Computed values

ZnCd2S3 [P3m1]; PET-OMAD-S (machine-learned potential); lowest optical phonon at the zone centre (negative if imaginary) 37.78 cm⁻¹; mean linear thermal expansion coefficient at 300 K 4.869 10⁻⁶/K; mean Grüneisen parameter at 300 K 0.555; heat capacity at constant pressure at 300 K 138.30 J/(mol K); entropy at 298.15 K 206.70 J/(mol K)
NaCl-type thorium monoantimonide (ThSb); PBEsol, quasi-harmonic to first order, at constant pressure; heat capacity at constant pressure at 300 K by PBEsol 50.2 J/(mol K)
InPtLi2 [F-43m]; PET-OMAD-S (machine-learned potential); lowest optical phonon at the zone centre (negative if imaginary) 134.7 cm⁻¹; mean linear thermal expansion coefficient at 300 K 16.37 10⁻⁶/K; mean Grüneisen parameter at 300 K 1.603; heat capacity at constant pressure at 300 K 91.84 J/(mol K); entropy at 298.15 K 128.24 J/(mol K)
ordered Cd0.5Zn0.5O [R3m]; PET-OMAD-S (machine-learned potential); lowest optical phonon at the zone centre (negative if imaginary) 60.22 cm⁻¹; mean linear thermal expansion coefficient at 300 K 3.448 10⁻⁶/K; mean Grüneisen parameter at 300 K 0.470; heat capacity at constant pressure at 300 K 41.80 J/(mol K); entropy at 298.15 K 52.60 J/(mol K)